When RaScF5 in Cmcm is calculated with r²SCAN, the electron density of states mass is 10 m_e, the effective density of conduction states at 300 K is 8.2e+20 per cm³, the distance to the next conduction band is 0.16 eV, the hole mass is 2.2 m_e, the hole density of states mass is 5.1 m_e and the effective density of valence states at 300 K is 2.9e+20 per cm³.

When SrTh(CN₂)₃ in R3, rhombohedral is calculated with r²SCAN shifted to the HSE06 gap, the onset of direct absorption at 1 per μm is 5.01 eV, the calculated onset above band gap is 0.26 eV, the onset of direct absorption at 10 per μm is 5.25 eV, the direct absorption at 589 nm is 0.00 per μm and the efficiency of an ideal solar cell 0.5 μm thick by direct absorption is 0.0 %.

We ran r²SCAN on BaCu₂(TeO₃)₂Cl₂ in P2₁, monoclinic and found that its elastic constant (C11) is 93.2 GPa, its elastic constant (C12) is 23.5 GPa, its elastic constant (C13) is 26.0 GPa, its elastic constant (C22) is 53.1 GPa, its elastic constant (C23) is 41.5 GPa and its elastic constant (C33) is 85.0 GPa.

We ran r²SCAN+rVV10 on Y₆Si₂BiTe₃ in C2/m, monoclinic and found that its daylight through a 10 nm film is 41 %, its width of hyperbolic range is 0.00 eV and its mean interband ε2 from 800 to 2500 nm is 4.1.

We ran r²SCAN on BaPd₄In₂ in I4/mcm, tetragonal and found that its permittivity at 633 nm (ε1) is -4.4 and its permittivity at 633 nm (ε2) is 14.

We ran PBEsol+SOC on FeNiZn₄CdAg in Pmmm, orthorhombic (1:1 superlattice) (remark: doubtful) and found that its net moment is 0.3 μB per atom.

When SrAu₂Bi₄ in Cmmm, orthorhombic is calculated with r²SCAN+rVV10, the states at Fermi level with spin-orbit coupling is 0.37 per eV per atom.

When RbSbSe₂ in P1̄, triclinic is calculated with r²SCAN+rVV10, the hole mass (at 6° from [111]) is 1.4 m_e, the hole mass (at 21° from b) is 5.7 m_e and the hole mass (at 32° from [10−1]) is 10 m_e.

When TiNi in P-3 is calculated with r²SCAN, the wavelength (dip in reflectance) is 560 nm and the reflectance (dip in reflectance) is 43 %.

We ran r²SCAN on Si2CN4 in Aea2 (+2.4% uniaxial strain along [100], other dimensions held) and found that its energy relative to the unstrained cell is 4.359 meV/atom and its uniaxial stress, positive in tension is 4.529 GPa.

When Si₀.₅La₀.₂₆Zr₀.₁₆Ti₀.₀₈O₁.₈₇ glass is calculated with r²SCAN with HSE06's shift (remark: a learned potential made the glass), the calculated Tauc gap is 5.14 eV and the refractive index at 633 nm is 1.821.

When La₂PtAu in Pmc2₁, orthorhombic is calculated with r²SCAN, the volume is 26 Å³ per atom.